Calculated properties

Within DFT (r2SCAN), Fe$_{13}$Ir$_{3}$ (space group P4/mmm, No. 123) is found to have a magnetization M of 2.42 μ_B/atom.

Within DFT (r2SCAN), Ag2ZnInS4 (space group I-4) is found to have an ε$_{1}$ at 633 nm of 3.5 and an imaginary dielectric function ε$_{2}$(633 nm) of 0.60.